Sr6Fe(CN2)2N3 [P21212] was studied in r2SCAN meta-GGA, where its net moment per formula unit equals 0.00 μB.
Ag₃Cd₃Ga₁₁Te₂₀ [R3, rhombohedral] was studied in r2SCAN+rVV10, where its net moment per formula unit equals 0.00 μB.
Ni₂H [P3̄m1, trigonal] was studied in GGA-PBEsol, where its net moment per formula unit equals 0.28 μB.
Within r2SCAN meta-GGA, KBiO₂ [C2/c, monoclinic] is found to have a net moment per formula unit of 0.00 μB.